Formula, Space group, Theory, Remark, Result
CoInTeO6, P312, r2SCAN+U, signs depend on the cell's orientation, piezoelectric charge coefficient d14 -2.6 pC/N; piezoelectric charge coefficient d22 0.8 pC/N
GeV3O9, Cc, r2SCAN+U and HSE06, signs depend on the cell's orientation, piezoelectric charge coefficient d31 -0.5 pC/N; piezoelectric charge coefficient d32 -0.5 pC/N; piezoelectric charge coefficient d33 1.0 pC/N; piezoelectric charge coefficient d35 0.7 pC/N
tetragonal Ag2CdI4, I-42m, r2SCAN+rVV10 and r2SCAN, signs depend on the cell's orientation, piezoelectric charge coefficient d14 -25.7 pC/N; piezoelectric charge coefficient d36 -34.2 pC/N
YScO2S, P4mm, r2SCAN meta-GGA, signs depend on the cell's orientation, piezoelectric charge coefficient d15 10.4 pC/N; piezoelectric charge coefficient d31 -0.3 pC/N; piezoelectric charge coefficient d33 3.1 pC/N
AgZnAsS3, Cc, r2SCAN meta-GGA, signs depend on the cell's orientation, piezoelectric charge coefficient d31 -1.0 pC/N; piezoelectric charge coefficient d32 2.3 pC/N; piezoelectric charge coefficient d33 6.0 pC/N; piezoelectric charge coefficient d35 4.8 pC/N
KNiIO6, P312, r2SCAN meta-GGA, signs depend on the cell's orientation, piezoelectric charge coefficient d14 -4.0 pC/N; piezoelectric charge coefficient d22 -2.3 pC/N
CuGa3As2Te2, P-4m2, r2SCAN+rVV10 and r2SCAN, signs depend on the cell's orientation, piezoelectric charge coefficient d15 -3.6 pC/N; piezoelectric charge coefficient d31 -1.6 pC/N
CaAl2SiO6, Cc, r2SCAN meta-GGA, signs depend on the cell's orientation, piezoelectric charge coefficient d11 -1.2 pC/N; piezoelectric charge coefficient d12 -1.6 pC/N; piezoelectric charge coefficient d13 0.6 pC/N; piezoelectric charge coefficient d15 2.5 pC/N; piezoelectric charge coefficient d24 0.6 pC/N; piezoelectric charge coefficient d26 -0.9 pC/N
Ba4Ta2WO12, R3m, r2SCAN meta-GGA, signs depend on the cell's orientation, piezoelectric charge coefficient d15 -6.8 pC/N; piezoelectric charge coefficient d22 -1.6 pC/N; piezoelectric charge coefficient d31 -0.5 pC/N; piezoelectric charge coefficient d33 -0.5 pC/N
HfNb(PO4)3, R3c, r2SCAN meta-GGA, signs depend on the cell's orientation, piezoelectric charge coefficient d15 -0.1 pC/N; piezoelectric charge coefficient d22 0.6 pC/N; piezoelectric charge coefficient d31 0.9 pC/N; piezoelectric charge coefficient d33 -2.6 pC/N
SrZnO2, Pna2_1, r2SCAN meta-GGA, signs depend on the cell's orientation, piezoelectric charge coefficient d15 -24.6 pC/N; piezoelectric charge coefficient d24 -13.0 pC/N; piezoelectric charge coefficient d31 -2.8 pC/N; piezoelectric charge coefficient d32 -45.4 pC/N; piezoelectric charge coefficient d33 49.5 pC/N
CaBi2SnO6, R3, r2SCAN meta-GGA, signs depend on the cell's orientation, piezoelectric charge coefficient d11 -83.6 pC/N; piezoelectric charge coefficient d14 -138 pC/N; piezoelectric charge coefficient d15 -211 pC/N; piezoelectric charge coefficient d22 -129 pC/N; piezoelectric charge coefficient d31 -8.6 pC/N; piezoelectric charge coefficient d33 -16.0 pC/N
CdAl4Sb4S, R3m, r2SCAN+rVV10 and r2SCAN, signs depend on the cell's orientation, piezoelectric charge coefficient d15 0.5 pC/N; piezoelectric charge coefficient d22 -0.6 pC/N; piezoelectric charge coefficient d31 -0.6 pC/N; piezoelectric charge coefficient d33 -0.8 pC/N
NaLaCoWO6, P2_1, r2SCAN+U and HSE06, signs depend on the cell's orientation, piezoelectric charge coefficient d34 -5.3 pC/N; piezoelectric charge coefficient d36 -0.4 pC/N